{"compound": "MnCaSi2O6", "space_group": "R-3", "method": "HSE06", "highest zone-centre vibration of the computed cell [cm⁻¹]": 1097, "largest spin moment on one atom [μB]": 4.498}
{"compound": "V2BiLaO8", "space_group": "I-4m2", "method": "PBEsol", "highest zone-centre vibration of the computed cell [cm⁻¹]": 872.2, "energy of mixing from BiVO4 and LaVO4 in the I41/amd structure [meV/atom]": 5.299}
{"compound": "CdN2F2", "space_group": "C2/m", "method": "SevenNet-0+D3(BJ) (machine-learned potential)", "remark": "doubtful: the result may have an error that comes from the set-up or the analysis", "highest zone-centre vibration of the computed cell [cm⁻¹]": 2468}
{"compound": "Ga2HgAgLa", "space_group": "F222", "method": "MACE-MPA-0 (machine-learned potential)", "highest zone-centre vibration of the computed cell [cm⁻¹]": 212.4}
{"compound": "NiCoLa2O6", "space_group": "R-3", "method": "PBEsol", "remark": "doubtful", "highest zone-centre vibration of the computed cell [cm⁻¹]": 564.0, "energy of mixing from LaNiO3 and LaCoO3 in the R-3c structure [meV/atom]": 1.778}
{"compound": "Ag2LiCsBr4", "space_group": "I222", "method": "PET-OMAD-S (machine-learned potential)", "highest zone-centre vibration of the computed cell [cm⁻¹]": 293.5}